Computed values

crystal	space group	theory	result
Lu₃Rh₉Sn₃Si₂	P6̄2m	r²SCAN	shear modulus G 82.3 GPa; E-modulus 213 GPa; negative ratio of transverse to axial strain 0.30; theoretical density 11 g/cm3; bulk modulus B 174 GPa; universal anisotropy 0.06
HfNiRuZn	Pmmm	r²SCAN	shear modulus G 77.5 GPa; E-modulus 204 GPa; negative ratio of transverse to axial strain 0.32; theoretical density 11.7 g/cm3; bulk modulus B 185 GPa; universal anisotropy 0.82
CaSc₄O₆	Cmcm	r²SCAN	shear modulus G 83.3 GPa; E-modulus 213 GPa; negative ratio of transverse to axial strain 0.28; theoretical density 4.11 g/cm3; bulk modulus B 161 GPa; universal anisotropy 0.43
Cs₂PdC₂	P3̄m1	r²SCAN	shear modulus G 12.3 GPa; E-modulus 32.7 GPa; negative ratio of transverse to axial strain 0.33; theoretical density 4.46 g/cm3; bulk modulus B 24.5 GPa; universal anisotropy 12
Sc5TeSe5	C2/m	r²SCAN	shear modulus G 43.9 GPa; E-modulus 109 GPa; negative ratio of transverse to axial strain 0.24; theoretical density 4.92 g/cm3; bulk modulus B 68.9 GPa; universal anisotropy 0.73
C30H18O6	P-1	r²SCAN+rVV10	shear modulus G 5.0 GPa; E-modulus 13.1 GPa; negative ratio of transverse to axial strain 0.32; theoretical density 1.51 g/cm3; bulk modulus B 11.5 GPa; universal anisotropy 2.5
Y₃Au₇Sn₃	P6₃/m	r²SCAN	shear modulus G 24.4 GPa; E-modulus 67.5 GPa; negative ratio of transverse to axial strain 0.38; theoretical density 12 g/cm3; bulk modulus B 94.0 GPa; universal anisotropy 0.48
Fe₄GeAs₃	Pm	r²SCAN	shear modulus G 73 GPa; E-modulus 169 GPa